Calculated properties

r2SCAN+rVV10 gives LiBa<sub>2</sub>PaS<sub>5</sub> (Cmc2<sub>1</sub>) a mean Bader charge (Li) of 0.88 e, a mean Bader charge (Ba) of 1.48 e, a mean Bader charge (Pa) of 2.32 e and a mean Bader charge (S) of -1.23 e.
r2SCAN+rVV10 predicts that HfTiSe3 (Pbcn) has a volume of 22.0 Å³ per atom.
HSE predicts that N on O's site next to interstitial H in wurtzite ZnO (P63mc) (remark: N_O–H_i(+4) may not be converged; shallow levels aren't counted) has a highest stable charge of 4 e.
r²SCAN gives SrLaAg<sub>10</sub> (Pmmm) a resistivity times mean free path along worst axis of 24.4 ×10⁻¹⁶ Ω m².
r²SCAN gives GaAl<sub>2</sub>P<sub>3</sub> (Cc) an energy above hull of 3 meV/atom, a cohesive energy of 4.03 eV/atom and a density of 2.93 g/cm³.
r²SCAN gives La<sub>3</sub>Pt<sub>4</sub>Si<sub>2</sub> (C2/m) a permittivity at 633 nm (ε1) of -5.0 and a permittivity at 633 nm (ε2) of 13.
r2SCAN shifted to the HSE06 gap predicts that AgVAsO6 (C2/c) has a refractive index at long wavelengths of 2.77, an electronic permittivity of 7.67, a refractive index at 589 nm of 5.19, a birefringence at long wavelengths of 0.440, a birefringence at 589 nm of 3.967 and an onset of direct absorption at 1 per μm of 1.89 eV.
r²SCAN gives CuNiIO<sub>6</sub> (P4<sub>2</sub>nm) a field gradient Vzz (Cu) of 1.07 ×10²¹ V/m², a field gradient's asymmetry (Cu) of 0.07, a quadrupole coupling size (Cu) of 5.69 MHz, a highest NQR line (Cu) of 2.85 MHz, a field gradient Vzz (Ni) of 0.62 ×10²¹ V/m² and a field gradient's asymmetry (Ni) of 0.37.
r2SCAN+rVV10 gives RbNaThCl6 (P-31c) a theoretical band gap of 5.39 eV.
r2SCAN+rVV10 gives rhombohedral BiI<sub>3</sub> (R-3) an elastic constant (C15) of 2.3 GPa.
r²SCAN predicts that BaLa<sub>2</sub>MgRu (P4/mmm) has an electrons outside the atoms per formula unit of 0.05.
r²SCAN gives LaAg<sub>4</sub>In<sub>3</sub>(SeO<sub>4</sub>)<sub>8</sub> (C2/m) a density of 4.73 g/cm³, an energy above competing phases of 20 meV/atom and a cohesive energy of 3.78 eV/atom.